First-principles data

BH3S (Pmc21), Se substituting for S, 1 in 12
functional: optB88-vdW
remark: doubtful: it includes the strain energy of another functional's geometry
ΔE_sub: 0.86 eV

Mg4P6N12Te (I-43m)
functional: DFT (r2SCAN)
formation energy per atom: -0.96 eV per atom

Sc2CrNi9 (P4/mmm)
functional: DFT (r2SCAN)
DOS within ~0.4 eV of E_F: 0.816 states/eV per atom
spin polarization near E_F: 50.50 %
max. atomic spin moment m_s: 2.169 Bohr magnetons

BiZrCl2 (P-1)
functional: r2SCAN+rVV10
E_above_hull: 56 meV per atom
cohesive energy (E_coh): 4.26 eV per atom
theoretical density: 5.76 g cm⁻³
heat of formation with spin-orbit effects included: -1.463 eV per atom

alpha-Si3N4 (P31c), Si vacancy (V_Si), growth environment most conducive to this defect, lattice site 6c (0.08, 0.51, 0)
functional: r2SCAN with HSE06 band edges
remark: further charges may be stable
formation energy ΔE_f with the Fermi level at the center of the bandgap: 6.72 eV

Cu2InGaS4 (I-4), T/K = 600
functional: DFT (r2SCAN)
κ_L: 3.4 W m-1 K-1
lattice thermal conductivity without isotope scattering: 3.4 W m-1 K-1
lattice thermal conductivity including grain-boundary scattering (100 nm grains): 2.0 W m-1 K-1
lattice thermal diffusivity: 1.7 mm²/s
constant-volume volumetric heat capacity ρc_v: 2.03 MJ/(m³ K)
anharmonic phonon linewidth as a percentage of phonon frequency (weighted by heat capacity): 6.1

Rb4P2S6·6H2O (P21/c)
functional: DFT (r2SCAN)
formation energy per atom: -1.08 eV per atom

Hf4Bi2SbP (P-3m1)
functional: DFT (r2SCAN)
principal EFG component V_zz at the Bi site: -6.92 ×10²¹ V/m²
EFG asymmetry parameter η at the Bi site: 0.00
magnitude of C_Q(Bi): 70.6 MHz
highest Bi NQR frequency: 11.8 MHz
principal EFG component V_zz at the Sb site: 2.66 ×10²¹ V/m²
EFG asymmetry parameter η at the Sb site: 0.00

CaCoOS (P63mc)
functional: DFT (r2SCAN)
one-dimensional rms displacement of Ca atoms at 0 K: 0.051 angstrom
one-dimensional rms displacement of Co atoms at 0 K: 0.045 angstrom
one-dimensional rms displacement of O atoms at 0 K: 0.059 angstrom
one-dimensional rms displacement of S atoms at 0 K: 0.051 angstrom

Ag2InAlSe4 (I-4), Al-on-In antisite defect (Al_In), growth conditions giving the lowest defect formation energy
functional: r2SCAN+rVV10 with HSE06 band edges
formation energy ΔE_f with the Fermi level at the center of the bandgap: 0.05 eV

YCu2Si2 (I4/mmm)
functional: DFT (r2SCAN)
theoretical density: 5.80 g cm⁻³
energy relative to competing phases: -100 meV per atom
cohesive energy (E_coh): 4.88 eV per atom
total density of states (TDOS) at E_F: 0.23 per eV per atom

MnN2S2 (P-3m1)
functional: r2SCAN+rVV10
remark: doubtful
m_e*: 0.77 m_0

Rh5Cu (P4/mmm)
functional: DFT (PBEsol)
phonon contribution to the basal-plane electrical resistivity at 300 K: 7.690 uOhm cm
ρ_ph(300 K) along c: 9.856 uOhm cm
electron-phonon coupling parameter: 0.344
electron mean free path at 300 K: 6.204 nm

HfAu2 (I4/mmm)
functional: DFT (r2SCAN)
average vibrational frequency of the hafnium atoms: 112 1/cm
average vibrational frequency of the gold atoms: 95 1/cm

Ca6GaN5 (P63/mcm), substitutional Pr on the Ca site (Pr_Ca), growth conditions giving the lowest defect formation energy
functional: r2SCAN with HSE06 band edges
formation energy ΔE_f with the Fermi level at the center of the bandgap: -0.45 eV

Ag (Cm)
functional: r2SCAN+rVV10
theoretical density: 10.32 g cm⁻³
energy relative to competing phases: 37 meV per atom
cohesive energy (E_coh): 3.13 eV per atom
total density of states (TDOS) at E_F: 0.28 per eV per atom
measured: Ag (cubic close-packed, Fm-3m): density 10.5 g/cm³; Ag (fcc, Fm-3m): cohesive energy 284.6 kJ/mol